Q: What does r²SCAN+rVV10 give for P63/mmc Re(0001) on Fm-3m Pt(111)?
A: The W_sep is 6.05 J/m², the shortest distance across the interface is 2.71 Å and the contact potential difference is -0.824 eV.

Q: What does r²SCAN+rVV10 give for monoclinic ZnSiO3(100) on top of rhombohedral Bi2Se3(0001)?
A: The W_sep is 0.45 J/m², the shortest distance across the interface is 2.45 Å and the interface dipole potential is 1.18 eV.

Q: What does r²SCAN+rVV10 give for Fd-3m ScNi2(111) on C2/m Ni3Sn4(001)?
A: The W_sep is 2.99 J/m², the shortest distance across the interface is 2.29 Å and the contact potential difference is 0.406 eV.

Task: estimate the r²SCAN+rVV10 result for cubic TaN(100) on top of hexagonal Ti2AlC(0001).
Answer: W_sep 4.58 J/m², shortest distance across the interface 2.01 Å and contact potential difference -1.74 eV

Task: estimate the r²SCAN+rVV10 result for F-43m CuI(100) on Cmcm BaZnOS(010).
Answer: W_sep 0.379 J/m², shortest distance across the interface 2.22 Å and interface dipole potential 1.27 eV

Task: estimate the r²SCAN+rVV10 result for tetragonal Ga2AsP(112) [zincblende (110)] on top of tetragonal AlInP2(112) [zincblende (110)], coincidence cell 2.
Answer: W_sep 1.92 J/m², minimum film–substrate interatomic distance 2.36 Å and interface dipole energy 0.10 eV

Task: estimate the r²SCAN+rVV10 result for hexagonal MoS2(0001) on top of orthorhombic Bi2TeO5(100).
Answer: W_sep 0.34 J/m², shortest distance across the interface 3.19 Å and interface dipole potential 0.07 eV

Task: estimate the r²SCAN+rVV10 result for Pnma LaLuO3(001) on Pbam PbZrO3(100).
Answer: W_sep 0.97 J/m², shortest distance across the interface 2.12 Å and interface dipole potential -0.93 eV

Q: What does r²SCAN+rVV10 give for the W(110)/MnP-type PtSi(210) interface?
A: The W_sep is 3.74 J/m², the metal–substrate work of adhesion Wa (not exceeding 2σ_metal) is 3.74 J/m², the wetting angle is 93 ° and the interface spacing is 1.89 Å.

Task: estimate the r²SCAN+rVV10 result for bcc Ta(110) on top of trigonal HfS2(0001) (remark: this method failed a lab check: work of separation).
Answer: W_sep 2.00 J/m²

Q: What does r²SCAN+rVV10 give for orthorhombic Pd3B(001) on top of rutile RuO2(100)?
A: The W_sep is 2.24 J/m², the shortest distance across the interface is 1.32 Å and the contact potential difference is -0.808 eV.

Q: What does r²SCAN+rVV10 give for tetragonal Bi2OS2(001) on top of tetragonal SrHCl(001)?
A: The W_sep is 0.467 J/m², the shortest distance across the interface is 3.12 Å and the interface dipole potential is -0.303 eV.